DFT results

According to DFT (r2SCAN), VNi3Pt4 [I4/mmm] has a Ni–Pt nearest-neighbor distance of 2.62 Å and a V–Pt nearest-neighbor distance of 2.63 Å.
According to DFT (r2SCAN), Ba5Ga2Bi [#140] has a number of interstitial electrons per formula unit of 0.10.
At the r²SCAN with HSE06 band edges level, Sn vacancy in rutile SnO2 [P42/mnm] (in the growth that favours it most) shows an E_form at the VBM (q = -3) of 15.37 eV and an E_form at the VBM (q = -4) of 18.03 eV.
At the r²SCAN with spin–orbit coupling level, holes in Ba3SrNb2O9 [#164] shows a thermoelectric power at 900 K and a carrier density of 1e+18 cm⁻³ of 866 μV/K, a thermoelectric power at 900 K and a carrier density of 1e+19 cm⁻³ of 667 μV/K, a thermoelectric power at 900 K and a carrier density of 1e+20 cm⁻³ of 469 μV/K and a thermoelectric power at 900 K and a carrier density of 1e+21 cm⁻³ of 271 μV/K.